Simulation summary

When NdSF (P4/nmm) is calculated with r²SCAN, the dimensionless Fröhlich coupling strength for electrons is 1.41, the binding energy of the electron polaron is 62 meV, the polaron effective mass m*$_{p}$ (electron) is 0.52 m_0, the hole polaron coupling constant (Froehlich alpha) is 1.93, the hole polaron stabilization energy is 85 meV and the m$_{pol}$ (holes) is 1.0 m_0.
When Ba2CaIn2P4 (C2/m) is calculated with r2SCAN+rVV10 and r2SCAN, the dimensionless Fröhlich coupling strength for electrons is 0.862, the binding energy of the electron polaron is 25 meV, the polaron effective mass m*$_{p}$ (electron) is 0.38 m_0 and the average LO phonon energy is 28 meV.
We ran r²SCAN on Ca$_{2}$(Se$_{2}$O$_{5}$)(SeO$_{3}$) (P$\bar{1}$, no. 2) and found that its dimensionless Fröhlich coupling strength for electrons is 5.59, its hole polaron coupling constant (Froehlich alpha) is 8.19 and its average LO phonon energy is 51 meV.
We ran r²SCAN on orthorhombic CaTa$_{2}$O$_{6}$ and found that its dimensionless Fröhlich coupling strength for electrons is 3.44, its binding energy of the electron polaron is 279 meV, its polaron effective mass m*$_{p}$ (electron) is 4.0 m_0, its hole polaron coupling constant (Froehlich alpha) is 6.87 and its average LO phonon energy is 78 meV.
When MgIn$_{2}$Te$_{4}$ (P$\bar{4}$2m, no. 111) is calculated with r2SCAN+rVV10 and r2SCAN, the dimensionless Fröhlich coupling strength for electrons is 0.365, the binding energy of the electron polaron is 7.8 meV, the polaron effective mass m*$_{p}$ (electron) is 0.17 m_0, the hole polaron coupling constant (Froehlich alpha) is 0.799, the hole polaron stabilization energy is 17 meV and the m$_{pol}$ (holes) is 0.83 m_0.
We ran r2SCAN+rVV10 and r2SCAN on ZrW$_{2}$O$_{8}$ (P$\bar{3}$m1, no. 164) and found that its dimensionless Fröhlich coupling strength for electrons is 2.33, its binding energy of the electron polaron is 177 meV, its polaron effective mass m*$_{p}$ (electron) is 1.5 m_0, its hole polaron coupling constant (Froehlich alpha) is 4.80, its hole polaron stabilization energy is 383 meV and its average LO phonon energy is 74 meV.